Computed values

Compound; Space group; System; Functional; Remark; Result
Pd7Bi2Se2; C2/m; -; r2SCAN meta-GGA; -; "mean Bader basin volume V_Bader of Pd 17.5 Å3; mean Bader basin volume V_Bader of Bi 23.7 Å3; mean Bader basin volume V_Bader of Se 20.3 Å3"
YPS; P4/nmm; -; r2SCAN meta-GGA; -; "mean net atomic charge of Y from Bader analysis 1.93 e; mean net atomic charge of P from Bader analysis -0.60 e; mean net atomic charge of S from Bader analysis -1.33 e"
Sc2MgNi2; Immm; -; r2SCAN meta-GGA; -; "Sc-site Vzz -1.19 ×10²¹ V/m²; electric field gradient asymmetry η at the scandium nucleus 0.60; Sc quadrupolar coupling constant CQ (absolute value) 6.33 MHz; maximum scandium nuclear quadrupole resonance (NQR) frequency 1.31 MHz; Mg-site Vzz 2.66 ×10²¹ V/m²; electric field gradient asymmetry η at the magnesium nucleus 0.43"
Sr2RuH6; Fm-3m; mobile holes (h⁺); HSE06 + spin-orbit coupling; The holes are so heavy that they may hop rather than move in bands, which the calculation assumes; "largest ratio of power factor to scattering time at 300 K 2.5 ×10¹⁰ W/(m K² s); largest ratio of power factor to scattering time at 600 K 3.0 ×10¹⁰ W/(m K² s); largest ratio of power factor to scattering time at 900 K 4.5 ×10¹⁰ W/(m K² s)"
Hg2Ru2O7 pyrochlore; -; -; HSE06 hybrid DFT; -; calculated band gap Eg 1.1 eV
Sr2NiSbO6; Fm-3m; -; DFT (PBEsol); -; formation enthalpy -2.0 eV/atom
Cr(100)/ZrSe3(001); -; -; r2SCAN+rVV10; -; "closest atomic contact across the interface 2.40 angstrom; interface dipole (ID) -1.14 eV"
TaNb2Co2Mo; Cmmm; -; MACE-MPA-0 (machine-learned potential); without LO-TO splitting; highest Γ-point phonon frequency 192 cm-1
HfFeGe; P-62m; -; r2SCAN meta-GGA; -; "ω_max 298 cm-1; arithmetic mean of the phonon frequencies 176 cm-1; Debye temperature from the first moment of the phonon density of states 337 K; largest phonon band gap 0 cm-1; zero-point energy (ZPE) 32.7 meV/atom; heat capacity per unit mass at constant volume and 298 K 0.228 kJ/(kg K)"
Ag2SiSe3; Cmc21; CB electrons; r2SCAN + spin-orbit coupling; -; "largest ratio of power factor to scattering time at 300 K 1.7 ×10¹⁰ W/(m K² s); largest ratio of power factor to scattering time at 600 K 4.5 ×10¹⁰ W/(m K² s); largest ratio of power factor to scattering time at 900 K 8.0 ×10¹⁰ W/(m K² s)"
Co3CuAl4; P4/mmm; -; r2SCAN meta-GGA; -; "mean net atomic charge of Co from Bader analysis -2.12 e; mean net atomic charge of Cu from Bader analysis -1.31 e; mean net atomic charge of Al from Bader analysis 1.92 e"
CuGaSn; F-43m; -; DFT (PBEsol); -; formation enthalpy -0.1 eV/atom
Cu2MgSnTe4; I-42m; Li on Mg's site, in the growth that favours it most; r2SCAN+rVV10 with HSE06 band edges; -; "ΔEf(q = 0) with the Fermi energy at the VBM 0.43 eV; ΔEf(q = -1) with the Fermi energy at the VBM 0.49 eV"
CdHg2Zn2S5; R3m; -; PET-OMAD-S (machine-learned potential); without LO-TO splitting; highest Γ-point phonon frequency 332 cm-1
Ca3NiGa3Ge2; P-62m; -; r2SCAN meta-GGA; -; "real part of the relative permittivity at 633 nm 5.1; optical dielectric constant (imaginary part, 633 nm) 29"
Li2Nb2Se3S; P3m1; -3% uniaxial strain along [11-20]; HSE06 hybrid DFT; -; lowest zone-center optical phonon frequency (negative if imaginary) 47.32 cm-1
orthorhombic MnCoSi; Pnma; -; Meep, on r2SCAN; -; "contrast of the reticle's dense line/space pattern 96.7 %; best focus (BF) difference between two pitches on the photomask 6.0 nm"
LaS(100)/Cu3Ge(001); -; -; r2SCAN+rVV10; -; "interfacial work of separation 1.81 J/m2; closest atomic contact across the interface 2.54 angstrom; contact potential difference Φ(LaS) − Φ(Cu3Ge) -2.67 eV"
TaNbW2C2; Pm; -; r2SCAN meta-GGA; -; "lattice parameter along the a axis 4.772 angstrom; b-axis lattice constant 3.090 angstrom; lattice parameter c 5.345 angstrom; mass per unit volume 14.02 g/cm^3; mean distance to the closest neighbouring atom 2.139 angstrom; avg. distance from C to its 6 NNs 2.152 angstrom"
Ca2Zr3O8; C2/m; temp. 300 K; r2SCAN meta-GGA; -; "frequency at 50% cumulative lattice thermal conductivity 67 cm-1; frequency at 90% cumulative lattice thermal conductivity 186 cm-1"
La2Pt3Zn4In; P-4m2; -; r2SCAN meta-GGA; -; density of states at the Fermi level 0.55 per eV per atom
Fr2Hf(BO3)2; R-3m; -; r2SCAN meta-GGA; -; formation enthalpy -2.8 eV/atom
CoZnGa; P4/nmm; j: 0.2, double counting: fixed, bands: pbesol, kelvin: 600; PBEsol+DMFT at 600 K with J = 0.2 eV and a fixed double counting; -; magnetic-ion contribution to the states at the poorer edge of the DMFT gap (0 if there is no gap or a wide band sets it) 0.00 %
La2MgNi4Si3; P-4m2; -; r2SCAN meta-GGA; -; formation enthalpy -0.6 eV/atom